Computed values

r2SCAN+U run on hexagonal Ba2CrRuO6 (P63mc) finished: theoretical least direct gap = 1.23 eV
r2SCAN+U run on FeF3 (I4/mcm) finished: theoretical least direct gap = 4.26 eV
r2SCAN+U run on rhombohedral InGaF6 (R-3) finished: theoretical least direct gap = 5.59 eV
HSE06 run on tetragonal Ag4VO4Cl (P4/nmm) finished: theoretical least direct gap = 1.63 eV